Computed values

We ran r2SCAN + SOC on orthorhombic Ga₂Ca₃As₄ (space group Pnnm) (remark: The undoped crystal's own electrons and holes change the coefficient by 10 μV/K or more up to 10¹⁸ per cm³ at 600 K and up to 10¹⁹ at 900 K, and the second set's often at heavier doping and lower temperature too. Those values, of which some even have their sign reversed, hang on the gap, and on giving electrons and holes the same relaxation time. r2SCAN usually makes a gap too narrow. HSE06 gives these bands a gap of 0.77 eV) and found that its undoped thermopower at 300 K with ∇T along c is -613 μV K⁻¹, its undoped thermopower at 600 K with ∇T along c is -431 μV K⁻¹ and its undoped thermopower at 900 K with ∇T along c is -328 μV K⁻¹. When a Si₀.₈Zn₀.₂O₁.₈/single-layer WSe₂ gate stack is calculated with r2SCAN (remark: a learned potential made the glass; this method failed its lab check), the gate dielectric density is 2.580 g cm⁻³ and the relative permittivity of the insulating film at optical frequencies is 2.263. We ran HSE06 on monoclinic Ag₄SeF₂ (space group P2/m) (remark: doubtful: it includes the strain energy of another functional's geometry) and found that its energy per atom referenced to the I4/mmm structure is 0.80 meV atom⁻¹. When rhombohedral MnAg₂Cl₆ (space group R3̄) is calculated with r2SCAN+U+rVV10, the effective mass of electrons in the (001) plane is 1.8 m₀ and the effective mass of electrons along the crystallographic c axis is 1.5 m₀.